| formula | space group | method | result |
|---|---|---|---|
| MgRh14Cu | P4/mmm | r2SCAN | field gradient Vzz (Mg) 0.07 ×10²¹ V/m²; field gradient's asymmetry (Mg) 0.00; quadrupole coupling size (Mg) 0.348 MHz; highest NQR line (Mg) 0.104 MHz; field gradient Vzz (Cu) 0.60 ×10²¹ V/m²; field gradient's asymmetry (Cu) 0.00 |
| B2CoMnSc | I-4m2 | r2SCAN | field gradient Vzz (B) 0.37 ×10²¹ V/m²; field gradient's asymmetry (B) 0.33; quadrupole coupling size (B) 0.365 MHz; highest NQR line (B) 0.186 MHz |
| Ca2Fe2P2N | C2/m | r2SCAN | field gradient Vzz (Ca) -1.10 ×10²¹ V/m²; field gradient's asymmetry (Ca) 0.71; quadrupole coupling size (Ca) 1.09 MHz; highest NQR line (Ca) 0.221 MHz; field gradient Vzz (Fe) 2.86 ×10²¹ V/m²; field gradient's asymmetry (Fe) 0.86 |
| InSr3Zn2 | P4/mmm | r2SCAN | field gradient Vzz (Zn) 1.29 ×10²¹ V/m²; field gradient's asymmetry (Zn) 0.00; quadrupole coupling size (Zn) 3.82 MHz; highest NQR line (Zn) 1.15 MHz; field gradient Vzz (In) -7.10 ×10²¹ V/m²; field gradient's asymmetry (In) 0.00 |
| Nb2NiSi2 | Immm | r2SCAN | field gradient Vzz (Nb) 3.65 ×10²¹ V/m²; field gradient's asymmetry (Nb) 0.72; quadrupole coupling size (Nb) 28.2 MHz; highest NQR line (Nb) 4.50 MHz; field gradient Vzz (Ni) -3.63 ×10²¹ V/m²; field gradient's asymmetry (Ni) 0.32 |
| AgGeLa3Te7 | P63 | r²SCAN+rVV10 | field gradient Vzz (Ge) -1.68 ×10²¹ V/m²; field gradient's asymmetry (Ge) 0.00; quadrupole coupling size (Ge) 7.96 MHz; highest NQR line (Ge) 1.33 MHz |
| CMn6N | R-3 | r2SCAN | field gradient Vzz (N) -0.66 ×10²¹ V/m²; field gradient's asymmetry (N) 0.76; quadrupole coupling size (N) 0.327 MHz; highest NQR line (N) 0.308 MHz |
| Ti3MnRu2Al3 | P-62m | r2SCAN | field gradient Vzz (Ti) -1.73 ×10²¹ V/m²; field gradient's asymmetry (Ti) 0.26; quadrupole coupling size (Ti) 10.3 MHz; highest NQR line (Ti) 2.19 MHz; field gradient Vzz (Mn) 6.15 ×10²¹ V/m²; field gradient's asymmetry (Mn) 0.00 |
| SrPdV2O8 | P-3m1 | r2SCAN | field gradient Vzz (Sr) -11.5 ×10²¹ V/m²; field gradient's asymmetry (Sr) 0.00; quadrupole coupling size (Sr) 85.0 MHz; highest NQR line (Sr) 14.2 MHz; field gradient Vzz (V) 0.50 ×10²¹ V/m²; field gradient's asymmetry (V) 0.00 |
| NiTe2Zr | Cmce | r²SCAN+rVV10 | field gradient Vzz (Ni) 0.76 ×10²¹ V/m²; field gradient's asymmetry (Ni) 0.73; quadrupole coupling size (Ni) 2.97 MHz; highest NQR line (Ni) 1.61 MHz; field gradient Vzz (Zr) 8.21 ×10²¹ V/m²; field gradient's asymmetry (Zr) 0.46 |
| Al9BaPd | P63/mmc | r2SCAN | field gradient Vzz (Ba) -1.42 ×10²¹ V/m²; field gradient's asymmetry (Ba) 0.00; quadrupole coupling size (Ba) 8.09 MHz; highest NQR line (Ba) 4.05 MHz; field gradient Vzz (Pd) -0.46 ×10²¹ V/m²; field gradient's asymmetry (Pd) 0.00 |
| AsPdSr | I41md | r2SCAN | field gradient Vzz (Sr) -1.09 ×10²¹ V/m²; field gradient's asymmetry (Sr) 0.01; quadrupole coupling size (Sr) 8.02 MHz; highest NQR line (Sr) 1.34 MHz; field gradient Vzz (As) -5.46 ×10²¹ V/m²; field gradient's asymmetry (As) 0.43 |
| AgGa2Ni2 | P4/mbm | r2SCAN | field gradient Vzz (Ni) 0.42 ×10²¹ V/m²; field gradient's asymmetry (Ni) 0.59; quadrupole coupling size (Ni) 1.65 MHz; highest NQR line (Ni) 0.871 MHz; field gradient Vzz (Ag) 4.13 ×10²¹ V/m²; field gradient's asymmetry (Ag) 0.00 |
| TiNi12 | I4/mmm | r2SCAN | field gradient Vzz (Ti) -0.76 ×10²¹ V/m²; field gradient's asymmetry (Ti) 0.00; quadrupole coupling size (Ti) 4.55 MHz; highest NQR line (Ti) 0.974 MHz |
| Mn4SnO8 | C2/m | r²SCAN+U | field gradient Vzz (Sn) 9.87 ×10²¹ V/m²; field gradient's asymmetry (Sn) 0.70 |
| AcEuS2 | P4/mmm | r²SCAN+rVV10 | field gradient Vzz (Eu) 1.28 ×10²¹ V/m²; field gradient's asymmetry (Eu) 0.06; quadrupole coupling size (Eu) 28.1 MHz; highest NQR line (Eu) 8.41 MHz; field gradient Vzz (Ac) -2.07 ×10²¹ V/m²; field gradient's asymmetry (Ac) 0.02 |
| Ag2Ga8Zn | C2/m | r2SCAN | field gradient Vzz (Ag) 5.62 ×10²¹ V/m²; field gradient's asymmetry (Ag) 0.65; field gradient Vzz (Zn) -1.69 ×10²¹ V/m²; field gradient's asymmetry (Zn) 0.52; quadrupole coupling size (Zn) 4.98 MHz; highest NQR line (Zn) 1.42 MHz |
| Ag2HfS6Sc2 | P-31m | r2SCAN | field gradient Vzz (Ag) -0.48 ×10²¹ V/m²; field gradient's asymmetry (Ag) 0.22; field gradient Vzz (Sc) -0.024 ×10²¹ V/m²; field gradient's asymmetry (Sc) 0.00; quadrupole coupling size (Sc) 0.130 MHz; highest NQR line (Sc) 0.028 MHz |
| B2GeHf2Ru5 | P4/mbm | r2SCAN | field gradient Vzz (Hf) -11.8 ×10²¹ V/m²; field gradient's asymmetry (Hf) 0.27; quadrupole coupling size (Hf) 963 MHz; highest NQR line (Hf) 205 MHz; field gradient Vzz (Ge) 6.83 ×10²¹ V/m²; field gradient's asymmetry (Ge) 0.00 |
| Ca4InN2Sn | Amm2 | r2SCAN | field gradient Vzz (In) 8.74 ×10²¹ V/m²; field gradient's asymmetry (In) 0.28; quadrupole coupling size (In) 163 MHz; highest NQR line (In) 27.0 MHz; field gradient Vzz (Sn) 17.3 ×10²¹ V/m²; field gradient's asymmetry (Sn) 0.12 |
| AgNSr6 | C2/m | r²SCAN+rVV10 | field gradient Vzz (Ag) 4.36 ×10²¹ V/m²; field gradient's asymmetry (Ag) 0.40; field gradient Vzz (N) -0.27 ×10²¹ V/m²; field gradient's asymmetry (N) 0.58; quadrupole coupling size (N) 0.133 MHz; highest NQR line (N) 0.119 MHz |
| Cs2Mg2Po3 | C2/m | r²SCAN+rVV10 | field gradient Vzz (Cs) 6.66 ×10²¹ V/m²; field gradient's asymmetry (Cs) 0.60; quadrupole coupling size (Cs) 0.553 MHz; highest NQR line (Cs) 0.114 MHz; field gradient Vzz (Mg) -0.33 ×10²¹ V/m²; field gradient's asymmetry (Mg) 0.69 |
| BeLa2O5Sr | Pna21 | r2SCAN | field gradient Vzz (Sr) 4.23 ×10²¹ V/m²; field gradient's asymmetry (Sr) 0.74; quadrupole coupling size (Sr) 31.2 MHz; highest NQR line (Sr) 4.96 MHz; field gradient Vzz (Be) -0.16 ×10²¹ V/m²; field gradient's asymmetry (Be) 0.79 |
| Al4Au3SiY2 | P-4m2 | r2SCAN | field gradient Vzz (Y) 4.55 ×10²¹ V/m²; field gradient's asymmetry (Y) 0.46; field gradient Vzz (Si) -3.99 ×10²¹ V/m²; field gradient's asymmetry (Si) 0.00 |
| AsHfRh | Pnma | r2SCAN | field gradient Vzz (As) 5.25 ×10²¹ V/m²; field gradient's asymmetry (As) 0.01; quadrupole coupling size (As) 39.5 MHz; highest NQR line (As) 19.7 MHz |
| K2TlPbCl6 | P21/c | r²SCAN+rVV10 | field gradient Vzz (K) -0.94 ×10²¹ V/m²; field gradient's asymmetry (K) 0.76; quadrupole coupling size (K) 1.37 MHz; highest NQR line (K) 0.746 MHz; field gradient Vzz (Tl) 2.40 ×10²¹ V/m²; field gradient's asymmetry (Tl) 0.61 |
| LaCo3 | Pmmn | r2SCAN | field gradient Vzz (La) -13.1 ×10²¹ V/m²; field gradient's asymmetry (La) 0.32; quadrupole coupling size (La) 65.1 MHz; highest NQR line (La) 13.8 MHz |
| Ho7Co6Sn23 | P-3m1 | r2SCAN | field gradient Vzz (Co) -1.81 ×10²¹ V/m²; field gradient's asymmetry (Co) 0.96; quadrupole coupling size (Co) 18.4 MHz; highest NQR line (Co) 3.55 MHz |
| Ag3Br2F | Cmc21 | r2SCAN | field gradient Vzz (Br) -7.24 ×10²¹ V/m²; field gradient's asymmetry (Br) 0.95; quadrupole coupling size (Br) 54.1 MHz; highest NQR line (Br) 30.8 MHz; field gradient Vzz (F) -1.59 ×10²¹ V/m²; field gradient's asymmetry (F) 0.13 |
| CaGe2IrLa | C2/m | r2SCAN | field gradient Vzz (Ca) -1.80 ×10²¹ V/m²; field gradient's asymmetry (Ca) 0.13; quadrupole coupling size (Ca) 1.77 MHz; highest NQR line (Ca) 0.379 MHz; field gradient Vzz (La) -2.60 ×10²¹ V/m² |
| Al8Ir2Pd | Immm | r2SCAN | field gradient Vzz (Pd) 4.32 ×10²¹ V/m²; field gradient's asymmetry (Pd) 0.54; quadrupole coupling size (Pd) 68.9 MHz; highest NQR line (Pd) 19.7 MHz |
| Ni5Rh4Ru | C2/m | r2SCAN | field gradient Vzz (Ru) 0.65 ×10²¹ V/m²; field gradient's asymmetry (Ru) 0.16; quadrupole coupling size (Ru) 7.22 MHz; highest NQR line (Ru) 2.16 MHz |